[r2SCAN] Sc₃PtAg₂ (P4/mmm, No. 123): N(EF) including spin-orbit coupling = 0.63 per eV per atom
[r2SCAN+rVV10] CuScTe₂ (C2/m, No. 12): heat of formation = -0.91 eV/atom
[HISS] V₅Mo (P3̄m1, No. 164), ε_biax = -1.2% in the (0001) plane (remark: doubtful: it relaxed to a cell whose proportions differ from the given one's by over 8%): average volume per atom = 13.2 A^3/atom
[r2SCAN] Y₂ZnGe₃ (Pnma, No. 62): average volume per atom = 20.9 A^3/atom